Na2PtC2 (P-3m1) by r²SCAN => phonon entropy at 50 K 21.0 J/(mol K), phonon entropy at 100 K 52.5 J/(mol K), phonon entropy at 200 K 104.5 J/(mol K), phonon entropy at 298 K 143.0 J/(mol K), phonon entropy at 600 K 218.5 J/(mol K), phonon entropy at 1000 K 278.0 J/(mol K)
SrMg14NiO16 (P4/mmm) by r2SCAN+U => phonon entropy at 50 K 13 J/(mol K), phonon entropy at 100 K 74 J/(mol K), phonon entropy at 200 K 298 J/(mol K), phonon entropy at 298 K 515 J/(mol K), phonon entropy at 600 K 998 J/(mol K), phonon entropy at 1000 K 1389 J/(mol K)
CsSb2F7 (C2/c) by r²SCAN => phonon entropy at 50 K 58 J/(mol K), phonon entropy at 100 K 133 J/(mol K), phonon entropy at 200 K 249 J/(mol K), phonon entropy at 298 K 332 J/(mol K), phonon entropy at 600 K 495 J/(mol K), phonon entropy at 1000 K 619 J/(mol K)
Ga4V2O9 (P-3c1) by r2SCAN+U => phonon entropy at 50 K 9 J/(mol K), phonon entropy at 100 K 46 J/(mol K), phonon entropy at 200 K 153 J/(mol K), phonon entropy at 298 K 252 J/(mol K), phonon entropy at 600 K 476 J/(mol K), phonon entropy at 1000 K 657 J/(mol K)
YAuSe2 (Pmn2_1) by r2SCAN+rVV10 => phonon entropy at 50 K 39.2 J/(mol K), phonon entropy at 100 K 82.0 J/(mol K), phonon entropy at 200 K 141.2 J/(mol K), phonon entropy at 298 K 178.8 J/(mol K), phonon entropy at 600 K 247.2 J/(mol K), phonon entropy at 1000 K 298.0 J/(mol K)
Ba2Ag2SeSF2 (P4mm) by r²SCAN => phonon entropy at 50 K 53.6 J/(mol K), phonon entropy at 100 K 132.8 J/(mol K), phonon entropy at 200 K 246.4 J/(mol K), phonon entropy at 298 K 320.8 J/(mol K), phonon entropy at 600 K 456.8 J/(mol K), phonon entropy at 1000 K 558.4 J/(mol K)
black P (Cmce) by r2SCAN+rVV10 => phonon entropy at 50 K 1.8 J/(mol K), phonon entropy at 100 K 6.0 J/(mol K), phonon entropy at 200 K 15.1 J/(mol K), phonon entropy at 298 K 22.6 J/(mol K), phonon entropy at 600 K 38.4 J/(mol K), phonon entropy at 1000 K 50.7 J/(mol K) [measured: standard entropy = 22.8 J/(mol K) (black, 298 K)]
Zn3TeS2 (Cc) by r²SCAN => phonon entropy at 50 K 24.0 J/(mol K), phonon entropy at 100 K 69.6 J/(mol K), phonon entropy at 200 K 145.8 J/(mol K), phonon entropy at 298 K 199.2 J/(mol K), phonon entropy at 600 K 300.0 J/(mol K), phonon entropy at 1000 K 375.0 J/(mol K)
Sr2OI2 (Ibam) by r2SCAN+rVV10 => phonon entropy at 50 K 43.0 J/(mol K), phonon entropy at 100 K 96.0 J/(mol K), phonon entropy at 200 K 165.5 J/(mol K), phonon entropy at 298 K 211.0 J/(mol K), phonon entropy at 600 K 295.5 J/(mol K), phonon entropy at 1000 K 358.5 J/(mol K)
Tl3PS4 (thallium tetrathiophosphate) (Pnma) by r2SCAN+rVV10 => phonon entropy at 50 K 84.8 J/(mol K), phonon entropy at 100 K 162.4 J/(mol K), phonon entropy at 200 K 266.4 J/(mol K), phonon entropy at 298 K 336.0 J/(mol K), phonon entropy at 600 K 468.0 J/(mol K), phonon entropy at 1000 K 568.8 J/(mol K)
AgSn2As3 (Cc) by r2SCAN+rVV10 => phonon entropy at 50 K 43.2 J/(mol K), phonon entropy at 100 K 99.6 J/(mol K), phonon entropy at 200 K 184.2 J/(mol K), phonon entropy at 298 K 240.0 J/(mol K), phonon entropy at 600 K 342.0 J/(mol K), phonon entropy at 1000 K 418.2 J/(mol K)
BiCoRuO6 (P312) by r2SCAN+U => phonon entropy at 50 K 13.5 J/(mol K), phonon entropy at 100 K 44.1 J/(mol K), phonon entropy at 200 K 112.5 J/(mol K), phonon entropy at 298 K 172.8 J/(mol K), phonon entropy at 600 K 307.8 J/(mol K), phonon entropy at 1000 K 416.7 J/(mol K)